DFT results

| Formula | Symmetry | Functional | Result |
|---|---|---|---|
| Cu$_4$Se$_3$ | Fd-3m | r²SCAN | Fermi-level DOS projected onto Cu 3d orbitals (per eV per Cu atom) 0.16; Fermi-level DOS projected onto Se 4p orbitals (per eV per Se atom) 0.24 |
| YMg3Ag | P21/m | r²SCAN | Fermi-level DOS projected onto Y 4d orbitals (per eV per Y atom) 1.14; Fermi-level DOS projected onto Ag 4d orbitals (per eV per Ag atom) 0.039 |
| Zn$_3$Ag$_2$Cu | C2/m | r²SCAN | Fermi-level DOS projected onto Cu 3d orbitals (per eV per Cu atom) 0.072; Fermi-level DOS projected onto Ag 4d orbitals (per eV per Ag atom) 0.035; Fermi-level DOS projected onto Zn 3d orbitals (per eV per Zn atom) 0.005 |
| Cr$_8$Cu$_3$AgSe$_{16}$ | R3m | r²SCAN | Fermi-level DOS projected onto Ag 4d orbitals (per eV per Ag atom) 0.17; Fermi-level DOS projected onto Cu 3d orbitals (per eV per Cu atom) 0.35; Fermi-level DOS projected onto Cr 3d orbitals (per eV per Cr atom) 0.21; Fermi-level DOS projected onto Se 4p orbitals (per eV per Se atom) 0.38 |
| Y$_4$Ge$_2$SeS | P2/m | r²SCAN | Fermi-level DOS projected onto Y 4d orbitals (per eV per Y atom) 0.16; Fermi-level DOS projected onto Ge 4s orbitals (per eV per Ge atom) 0.00; Fermi-level DOS projected onto Ge 4p orbitals (per eV per Ge atom) 0.19; Fermi-level DOS projected onto Se 4p orbitals (per eV per Se atom) 0.041; Fermi-level DOS projected onto S 3p orbitals (per eV per S atom) 0.038 |
| IrLaBa | P-3m1 | r2SCAN+rVV10 | Fermi-level DOS projected onto Ba 5d orbitals (per eV per Ba atom) 0.69; Fermi-level DOS projected onto La 5d orbitals (per eV per La atom) 0.51; Fermi-level DOS projected onto La 4f orbitals (per eV per La atom) 0.040; Fermi-level DOS projected onto Ir 5d orbitals (per eV per Ir atom) 0.14 |
| PtBiSe | P2$_1$3 | r²SCAN | Fermi-level DOS projected onto Bi 6s orbitals (per eV per Bi atom) 0.097; Fermi-level DOS projected onto Bi 6p orbitals (per eV per Bi atom) 0.22; Fermi-level DOS projected onto Pt 5d orbitals (per eV per Pt atom) 0.54; Fermi-level DOS projected onto Se 4p orbitals (per eV per Se atom) 0.47 |
| MoCr3B4 | Imm2 | r²SCAN | Fermi-level DOS projected onto Mo 4d orbitals (per eV per Mo atom) 0.37; Fermi-level DOS projected onto Cr 3d orbitals (per eV per Cr atom) 0.74; Fermi-level DOS projected onto B 2p orbitals (per eV per B atom) 0.059 |
| GaMgY | P6$_3$/mmc | r²SCAN | Fermi-level DOS projected onto Y 4d orbitals (per eV per Y atom) 0.30; Fermi-level DOS projected onto Ga 4s orbitals (per eV per Ga atom) 0.004; Fermi-level DOS projected onto Ga 4p orbitals (per eV per Ga atom) 0.12 |
| Ti3MoRh | Cmcm | r²SCAN | Fermi-level DOS projected onto Ti 3d orbitals (per eV per Ti atom) 0.84; Fermi-level DOS projected onto Mo 4d orbitals (per eV per Mo atom) 0.34; Fermi-level DOS projected onto Rh 4d orbitals (per eV per Rh atom) 0.17 |
| In$_5$Zn$_2$Mg$_4$ | P2/m | r²SCAN | Fermi-level DOS projected onto Zn 3d orbitals (per eV per Zn atom) 0.007; Fermi-level DOS projected onto In 5s orbitals (per eV per In atom) 0.10; Fermi-level DOS projected onto In 5p orbitals (per eV per In atom) 0.41 |
| BaBr$_3$ | P2$_1$/m | r2SCAN+rVV10 | Fermi-level DOS projected onto Ba 5d orbitals (per eV per Ba atom) 0.004; Fermi-level DOS projected onto Br 4p orbitals (per eV per Br atom) 0.14 |
| Zn$_3$AgCa | I4mm | r²SCAN | Fermi-level DOS projected onto Ca 3d orbitals (per eV per Ca atom) 0.72; Fermi-level DOS projected onto Ag 4d orbitals (per eV per Ag atom) 0.041; Fermi-level DOS projected onto Zn 3d orbitals (per eV per Zn atom) 0.007 |
| Rh$_6$MnHf | P4/mmm | r²SCAN | Fermi-level DOS projected onto Hf 5d orbitals (per eV per Hf atom) 0.40; Fermi-level DOS projected onto Mn 3d orbitals (per eV per Mn atom) 0.46; Fermi-level DOS projected onto Rh 4d orbitals (per eV per Rh atom) 0.88 |
| Mn2FeGe3 | Cmmm | r²SCAN | Fermi-level DOS projected onto Mn 3d orbitals (per eV per Mn atom) 0.51; Fermi-level DOS projected onto Fe 3d orbitals (per eV per Fe atom) 0.46; Fermi-level DOS projected onto Ge 4s orbitals (per eV per Ge atom) 0.033; Fermi-level DOS projected onto Ge 4p orbitals (per eV per Ge atom) 0.20 |
| Pd$_2$IrV | Amm2 | r²SCAN | Fermi-level DOS projected onto V 3d orbitals (per eV per V atom) 0.86; Fermi-level DOS projected onto Ir 5d orbitals (per eV per Ir atom) 0.74; Fermi-level DOS projected onto Pd 4d orbitals (per eV per Pd atom) 0.53 |
| In$_2$Mg$_4$Sr$_3$ | C2/m | r²SCAN | Fermi-level DOS projected onto Sr 4d orbitals (per eV per Sr atom) 0.62; Fermi-level DOS projected onto In 5s orbitals (per eV per In atom) 0.016; Fermi-level DOS projected onto In 5p orbitals (per eV per In atom) 0.72 |
| Ti5Ir3 | P63/mcm | r²SCAN | Fermi-level DOS projected onto Ti 3d orbitals (per eV per Ti atom) 1.31; Fermi-level DOS projected onto Ir 5d orbitals (per eV per Ir atom) 0.23 |
| Zn$_5$Pd$_2$Sr$_5$ | C2/m | r²SCAN | Fermi-level DOS projected onto Sr 4d orbitals (per eV per Sr atom) 0.68; Fermi-level DOS projected onto Pd 4d orbitals (per eV per Pd atom) 0.11; Fermi-level DOS projected onto Zn 3d orbitals (per eV per Zn atom) 0.005 |
| Sn$_3$Rh$_2$NiScLa$_2$ | Amm2 | r²SCAN | Fermi-level DOS projected onto La 5d orbitals (per eV per La atom) 0.62; Fermi-level DOS projected onto La 4f orbitals (per eV per La atom) 0.080; Fermi-level DOS projected onto Sc 3d orbitals (per eV per Sc atom) 0.68; Fermi-level DOS projected onto Ni 3d orbitals (per eV per Ni atom) 0.38; Fermi-level DOS projected onto Rh 4d orbitals (per eV per Rh atom) 0.48; Fermi-level DOS projected onto Sn 5s orbitals (per eV per Sn atom) 0.025 |
| Fe$_2$TaY | P4/mmm | r²SCAN | Fermi-level DOS projected onto Y 4d orbitals (per eV per Y atom) 0.64; Fermi-level DOS projected onto Ta 5d orbitals (per eV per Ta atom) 0.45; Fermi-level DOS projected onto Fe 3d orbitals (per eV per Fe atom) 0.93 |
| BiAlOsO6 | P312 | r²SCAN | Fermi-level DOS projected onto Bi 6s orbitals (per eV per Bi atom) 0.038; Fermi-level DOS projected onto Bi 6p orbitals (per eV per Bi atom) 0.058; Fermi-level DOS projected onto Al 3p orbitals (per eV per Al atom) 0.011; Fermi-level DOS projected onto Os 5d orbitals (per eV per Os atom) 0.78; Fermi-level DOS projected onto O 2p orbitals (per eV per O atom) 0.14 |
| YSb$_3$ | Pmm2 | r2SCAN+rVV10 | Fermi-level DOS projected onto Y 4d orbitals (per eV per Y atom) 0.024; Fermi-level DOS projected onto Sb 5s orbitals (per eV per Sb atom) 0.006; Fermi-level DOS projected onto Sb 5p orbitals (per eV per Sb atom) 0.049 |
| Ir$_3$Rh$_3$Sc$_2$ | Pmmm | r²SCAN | Fermi-level DOS projected onto Sc 3d orbitals (per eV per Sc atom) 0.53; Fermi-level DOS projected onto Rh 4d orbitals (per eV per Rh atom) 0.81; Fermi-level DOS projected onto Ir 5d orbitals (per eV per Ir atom) 0.97 |